* intermetallic TiRh3Ga2 [#123]: DFT (r2SCAN) field gradient Vzz (Ti) -0.01 ×10²¹ V/m², field gradient Vzz (Ga) -2.09 ×10²¹ V/m², field gradient's asymmetry (Ga) 0.00, quadrupole coupling size (Ga) 8.64 MHz, highest NQR line (Ga) 4.32 MHz
* Li3Cr2O5 (lithium chromium oxide) [#2]: r²SCAN+U electrons per atom (filled shells, Cr 3d) 4.1, band centre from the valence band top (filled shells, Cr 3d) -2.82 eV, electrons per atom (filled shells, O 2p) 5.1, band centre from the valence band top (filled shells, O 2p) -3.42 eV
* intermetallic LiGa [#227], n-type carriers: HSE06 + SOC Seebeck coefficient at 900 K (doping 1e+18 per cm³) 0 μV/K, Seebeck coefficient at 900 K (doping 1e+19 per cm³) -1 μV/K, Seebeck coefficient at 900 K (doping 1e+20 per cm³) -11 μV/K, Seebeck coefficient at 900 K (doping 1e+21 per cm³) -81 μV/K
* CaCr2Se4 (calcium chromium selenide) [#10]: DFT (r2SCAN) effective density of valence states at 300 K 1.8e+19 per cm³, distance to the next valence band of its spin 0.08 eV, distance to the valence top of the other spin 0.10 eV
* Bi2Sn3Sb6 (bismuth tin antimonide) [#160]: vdW-DF2 computed band gap 0.0 eV
* beta-Li3PO4 [Pmn21], -1% uniaxial strain along [100]: DFT (LDA) energy relative to the unstrained cell 0.298 meV/atom, uniaxial stress, positive in tension -1.060 GPa
* (10-10) Y3PTe2 surface [#164], 7.1 Å thick film: AM05 work function 2.9 eV
* crystalline MoSc on amorphous Al2O3: r²SCAN with HSE06 band edges (remark: a learned potential made the glass; doubtful) hole barrier 4.989 eV
* rock-salt caesium iodide, n-type carriers: HSE06 + SOC highest power factor over relaxation time (with a coefficient of at least 100 microvolt per K, 300 K) 2.4 ×10¹⁰ W/(m K² s), highest power factor over relaxation time (with a coefficient of at least 100 microvolt per K, 600 K) 7.8 ×10¹⁰ W/(m K² s)
* Ga2At3 [#141], biaxial ε∥ = +1.5%, (110) plane: DFT (r2SCAN) volume 38 Å³/atom
* KNaTeBr6 [#149], uniaxial strain ∥ [11-20]: +1%: DFT (r2SCAN) lattice constant c 6.997 Å, density 3.367 g/cm³, mean distance to the nearest neighbour 2.817 Å, shortest distance from Br to its first shell of neighbours 2.728 Å, longest distance from Br to its first shell of neighbours 3.313 Å, mean transverse strain -0.414 %
* intermetallic TiNb3Al8 [#99]: a learned potential, on a structure that the potential relaxed and DFT didn't volume by a learned potential, on a structure that it relaxed and DFT didn't 15.95 Å³ per atom, formation energy by a learned potential, on a structure that it relaxed and DFT didn't -0.399 eV per atom, energy above rivals by a learned potential, on a structure that it relaxed and DFT didn't 32 meV per atom
* Sr2PtHfO6 (strontium platinum hafnium oxide) [#225]: DFT (r2SCAN) bulk modulus 185 GPa
* (110) intermetallic IrIn2 surface [#225], 8.9 Å thick film: optB88-vdW work function 4.6 eV
* intermetallic Sr2IrZn2 [#12]: DFT (r2SCAN) states at the Fermi level per eV per atom of its element (Sr 4d) 0.49, states at the Fermi level per eV per atom of its element (Ir 5d) 0.37, states at the Fermi level per eV per atom of its element (Zn 3d) 0.008
* K2InBiCl6 (potassium indium bismuth chloride) [#146]: DFT-PBEsol lowest optical phonon at the zone centre (negative if imaginary) 51.51 cm⁻¹, mean electronic relative permittivity 3.834, long-wavelength refractive index (mean over directions) 1.958